First-principles data

Within EAM (force field), Pt4PdFe7 (P-1) is found to have a cell volume of 149.4 Å³, a number of atoms in the cell of 12 and a volume per atom of 12.45 Å³.
Within r2SCAN meta-GGA, Fe2Co (#164) is found to have a cell volume of 68.53 Å³ and a number of atoms in the cell of 6.
wurtzite AlN was studied in r2SCAN+rVV10, where its cell volume (Z = 2) equals 41.48 Å³ and its volume per atom equals 10.37 Å³.
KTlBi (C2/m) was studied in r2SCAN meta-GGA, where its cell volume (Z = 4) equals 443.3 Å³.
Within MACE-MPA-0 (machine-learned potential), Sr4Ni5Pd3Sn2Ge6 (#42) is found to have a cell volume (80 atoms) of 1564 Å³ and a volume per atom of 19.54 Å³.
ZrHfO4 (C2/m) was studied in MACE-MPA-0 (machine-learned potential), where its cell volume equals 351.1 Å³ and its number of formula units Z equals 4.
Within r2SCAN meta-GGA, hexagonal Mn3Sn (#194) is found to have a cell volume of 132.0 Å³ and a number of formula units Z of 2.
Within r2SCAN meta-GGA, Sc2S3 (#2) is found to have a cell volume of 640.8 Å³ and a number of formula units Z of 6.